DFT results

Task: estimate the r2SCAN+rVV10 with HSE06 band edges result for the Fm$\bar{3}$m BaO(100)/Pm$\bar{3}$m SrTiO$_{3}$(100) heterointerface.
Answer: band offset VBM(film) − VBM(substrate) 0.212 eV and band offset CBM(film) − CBM(substrate) 0.104 eV

Q: What does r2SCAN+rVV10 with HSE06 band edges give for S incorporated on the Br sublattice in indium(III) bromide (R$\bar{3}$, no. 148)?
A: The emission FWHM at 300 K for electron capture in charge state 0 is 0.44 eV.

Q: What does r2SCAN meta-GGA give for Ti$_{4}$Mo (I4/m, no. 87)?
A: The EFG V$_{zz}$ (Ti) is 1.30 ×10²¹ V/m², the η$_{Q}$(Ti) is 0.69, the absolute value of eQV_zz/h at the titanium nucleus is 7.78 MHz, the highest nuclear quadrupole resonance frequency of titanium is 1.58 MHz, the EFG V$_{zz}$ (Mo) is -3.20 ×10²¹ V/m² and the η$_{Q}$(Mo) is 0.46.

Q: What does TPSS give for TiCuAl$_{2}$ (P4/mmm, no. 123)?
A: The average volume per atom is 14.4 Å³/atom.

Q: What does r2SCAN+rVV10 give for RbYGeS$_{3}$ (P2$_{1}$/m, no. 11)?
A: The EFG V$_{zz}$ (Rb) is -3.99 ×10²¹ V/m², the η$_{Q}$(Rb) is 0.48, the absolute value of eQV_zz/h at the rubidium nucleus is 12.9 MHz, the highest nuclear quadrupole resonance frequency of rubidium is 6.69 MHz, the EFG V$_{zz}$ (Y) is 1.69 ×10²¹ V/m² and the η$_{Q}$(Y) is 0.70.

Task: estimate the r2SCAN with HSE06 band edges result for Cl incorporated on the O sublattice in BaZr$_{4}$(PO$_{4}$)$_{6}$ (R$\bar{3}$, no. 148) (Wyck. 18f, x/a = 0.07, y/b = 0.22, z/c = 0.7).
Answer: transition level ε(+1/-1) measured from the VBM 4.17 eV and transition level ε(+1/-1) measured down from the CBM 2.26 eV

Q: What does DFT (PBEsol) give for SnSi7C8 (R3m)?
A: The hole effective mass (harmonic mean over directions) is 0.610 m_e.

Q: What does Boltzmann transport with scattering in proportion to the density of states (r2SCAN's bands fitted to HSE06's, with spin-orbit coupling) give for Sr$_{4}$Cu$_{2}$O$_{7}$ (P2$_{1}$/c, no. 14) (temperature: 300, bands: hse06, doping: 20)?
A: The Seebeck coefficient α with DOS-proportional scattering at an n-type carrier density of 10²⁰ cm⁻³ and 300 K is -227 μV/K and the Seebeck coefficient α at 300 K for 10²⁰ cm⁻³ hole doping with relaxation time τ ∝ 1/DOS is 164 μV/K.

Q: What does r2SCAN+rVV10 give for tantalum nickel sulfide (Cmcm, no. 63)?
A: The exfoliation energy per unit area is 19.3 meV/Å², the E$_{exf}$ is 62 meV/atom, the Φ$_{monolayer}$ is 5.49 eV, the overall nucleus-to-nucleus thickness of the 2D sheet is 4.04 Å and the single-layer strain on separation from the parent crystal is 0.0 %.

Task: estimate the HSE06 hybrid DFT result for Mg$_{2}$Zn$_{4}$SeS$_{4}$Te (P3, no. 143).
Answer: heat of formation -1.07 eV atom⁻¹

Q: What does r2SCAN+rVV10 give for Hg$_{2}$InF$_{8}$ (C2/m, no. 12)?
A: The electron effective mass is 2.50 m_e.

Q: What does r2SCAN meta-GGA give for Y$_{3}$IrPtIn$_{3}$ (P$\bar{6}$, no. 174)?
A: The heat of formation is -0.88 eV atom⁻¹.